Simulation summary

## C16H13BrN2O3 in Cc
r2SCAN+rVV10 results
nearest-neighbour bond length d(C–Br): 1.90 angstrom

## BaCa2MgZn4 in R-3m
r2SCAN results
nearest-neighbour bond length d(Mg–Zn): 2.72 angstrom
nearest-neighbour bond length d(Ca–Zn): 2.93 angstrom
nearest-neighbour bond length d(Ba–Zn): 3.46 angstrom

## C13H19ClO3 in P-1
r2SCAN+rVV10 results
nearest-neighbour bond length d(H–O): 0.97 angstrom
nearest-neighbour bond length d(C–H): 1.09 angstrom
nearest-neighbour bond length d(C–O): 1.22 angstrom
smallest carbon–carbon separation d_min: 1.49 angstrom
nearest-neighbour bond length d(C–Cl): 1.83 angstrom

## CGePu3 in P63/mmc
r2SCAN results
nearest-neighbour bond length d(Pu–C): 2.41 angstrom
nearest-neighbour bond length d(Pu–Ge): 3.23 angstrom

## CdHg2O6S in P-1
r2SCAN results
nearest-neighbour bond length d(S–O): 1.47 angstrom
nearest-neighbour bond length d(Hg–O): 2.00 angstrom
nearest-neighbour bond length d(Cd–O): 2.25 angstrom

## Al8Fe4Zr in I4/mmm
r2SCAN results
smallest iron–iron separation d_min: 2.48 angstrom
nearest-neighbour bond length d(Fe–Al): 2.50 angstrom
nearest-neighbour bond length d(Zr–Al): 2.91 angstrom

## Al2CrO5 in Cmcm
r2SCAN+U results
nearest-neighbour bond length d(Cr–O): 1.80 angstrom
nearest-neighbour bond length d(Al–O): 1.83 angstrom

## AlHf4Sn in I422
r2SCAN results
nearest-neighbour bond length d(Al–Sn): 2.70 angstrom
smallest hafnium–hafnium separation d_min: 2.92 angstrom

## N3Sr2V in C2/c
r2SCAN results
nearest-neighbour bond length d(V–N): 1.76 angstrom
nearest-neighbour bond length d(Sr–N): 2.61 angstrom

## Cu2F9PbTl3 in C2
r2SCAN+U results
nearest-neighbour bond length d(Cu–F): 1.88 angstrom
nearest-neighbour bond length d(Pb–F): 2.31 angstrom
nearest-neighbour bond length d(Tl–F): 2.74 angstrom

## Fr3ZnH5 in I4/mcm
r2SCAN results
nearest-neighbour bond length d(Zn–H): 1.66 angstrom
nearest-neighbour bond length d(Fr–H): 3.10 angstrom

## Cd2CuO8P2 in P-1
r2SCAN+U results
nearest-neighbour bond length d(P–O): 1.53 angstrom
nearest-neighbour bond length d(Cu–O): 1.93 angstrom
nearest-neighbour bond length d(Cd–O): 2.25 angstrom